Computed values

Crystal, Space group, Functional, Remark, K_0 [GPa], observed
Al₃AuNb₂, #123, r2SCAN, -, 152, -
L21 AlTiCo₂, -, r2SCAN, -, 173, -
ZrP₂, #62, r2SCAN, -, 131, -
PdNi₂Co₁₅, #189, r2SCAN, -, 221, -
Ru2RhNi2Ga5, R-3m, SevenNet-l3i5 (machine-learned potential), -, 174, -
C₄H₁₄Br₂N₂, #14, r²SCAN+rVV10, -, 16, -
Sr₃As₄O₁₂Cl₂, #147, r²SCAN+rVV10, -, 50, -
TaScN₂, #194, r2SCAN, -, 293, -
CrBeEr₃S₇, #173, r2SCAN, -, 59, -
orthorhombic PbCsBr₃, -, "vdW-DF2, Reuss's bound, as under hydrostatic pressure", it relaxed far from the starting structure, 16, bulk modulus = 15.5 GPa
Zn5S2Se2Te, I-4m2, Stillinger-Weber (force field), -, 84, -
MnV₂Zr₃Ge₃, #59, r2SCAN, -, 130, -